DFT results

At the DFT (r2SCAN) level, FeTaLiGe (F-43m) shows a Ta 5d electron count per atom (filled states) of 4.2, a normalized first moment of the occupied Ta 5d projected density of states about the VBM of -2.32 eV, a Fe 3d electron count per atom (filled states) of 7.1, a normalized first moment of the occupied Fe 3d projected density of states about the VBM of -1.48 eV, a Ge 4s electron count per atom (filled states) of 1.3 and a normalized first moment of the occupied Ge 4s projected density of states about the VBM of -9.65 eV.

At the DFT (r2SCAN) level, Sm4Si2O7S3 (I4_1/amd) shows a S 3p electron count per atom (filled states) of 4.8 and a normalized first moment of the occupied S 3p projected density of states about the VBM of -1.55 eV.

At the DFT (r2SCAN) level, Y2Au3Si (Pmm2) shows an Y 4d electron count per atom (filled states) of 2.1, an E_F-referenced center of mass of the occupied Y 4d partial DOS of -2.95 eV, an Au 5d electron count per atom (filled states) of 9.6, an E_F-referenced center of mass of the occupied Au 5d partial DOS of -5.19 eV, a Si 3p electron count per atom (filled states) of 3.2 and an E_F-referenced center of mass of the occupied Si 3p partial DOS of -3.26 eV.

At the DFT (r2SCAN) level, Rb3IrO6 (P4/mnc) shows a Rb 4p electron count per atom (filled states) of 6.0, a normalized first moment of the occupied Rb 4p projected density of states about the VBM of -9.02 eV, an Ir 5d electron count per atom (filled states) of 5.5, a normalized first moment of the occupied Ir 5d projected density of states about the VBM of -5.88 eV, an O 2p electron count per atom (filled states) of 4.8 and a normalized first moment of the occupied O 2p projected density of states about the VBM of -1.77 eV.

According to r²SCAN+rVV10, CuBaRbCl4 (P2_1/m) has a Rb 4p electron count per atom (filled states) of 6.0, a normalized first moment of the occupied Rb 4p projected density of states about the VBM of -10.74 eV, a Ba 5p electron count per atom (filled states) of 6.0, a normalized first moment of the occupied Ba 5p projected density of states about the VBM of -12.75 eV, a Cu 3d electron count per atom (filled states) of 9.8 and a normalized first moment of the occupied Cu 3d projected density of states about the VBM of -0.64 eV.

At the r²SCAN+U level, ZrVP2O8 (C2/m) shows an O 2p electron count per atom (filled states) of 5.0 and a normalized first moment of the occupied O 2p projected density of states about the VBM of -5.70 eV.

At the r²SCAN+rVV10 level, La4C2Br5 (Immm) shows a La 5d electron count per atom (filled states) of 1.9, an E_F-referenced center of mass of the occupied La 5d partial DOS of -3.52 eV, a La 4f electron count per atom (filled states) of 0.2, an E_F-referenced center of mass of the occupied La 4f partial DOS of -2.80 eV, a C 2p electron count per atom (filled states) of 3.0 and an E_F-referenced center of mass of the occupied C 2p partial DOS of -3.69 eV.

According to r²SCAN+U, NiCo2Ti3P6O24 (R3) has a P 3p electron count per atom (filled states) of 1.0, a normalized first moment of the occupied P 3p projected density of states about the VBM of -5.64 eV, an O 2p electron count per atom (filled states) of 5.0 and a normalized first moment of the occupied O 2p projected density of states about the VBM of -3.43 eV.

According to r²SCAN+rVV10, Rb2VSe5 (C2) has a Rb 4p electron count per atom (filled states) of 6.0, a normalized first moment of the occupied Rb 4p projected density of states about the VBM of -10.73 eV, a V 3d electron count per atom (filled states) of 3.7, a normalized first moment of the occupied V 3d projected density of states about the VBM of -1.96 eV, a Se 4p electron count per atom (filled states) of 4.5 and a normalized first moment of the occupied Se 4p projected density of states about the VBM of -2.35 eV.

According to r²SCAN+rVV10, PbCsBrCl2 (P4/mbm) has a Cs 5p electron count per atom (filled states) of 6.0, a normalized first moment of the occupied Cs 5p projected density of states about the VBM of -7.74 eV, a Pb 6s electron count per atom (filled states) of 2.0, a normalized first moment of the occupied Pb 6s projected density of states about the VBM of -6.83 eV, a Pb 6p electron count per atom (filled states) of 1.3 and a Br 4p electron count per atom (filled states) of 5.5.

At the DFT (r2SCAN) level, Zn2MgLaGe2 (P-3m1) shows a La 5d electron count per atom (filled states) of 2.4, an E_F-referenced center of mass of the occupied La 5d partial DOS of -2.69 eV, a La 4f electron count per atom (filled states) of 0.2, an E_F-referenced center of mass of the occupied La 4f partial DOS of -1.64 eV, a Zn 3d electron count per atom (filled states) of 10 and an E_F-referenced center of mass of the occupied Zn 3d partial DOS of -8.00 eV.

According to DFT (r2SCAN), CaSr8Ba6 (R-3) has a Ba 5p electron count per atom (filled states) of 6.0 and a normalized first moment of the occupied Ba 5p projected density of states about the VBM of -14.73 eV.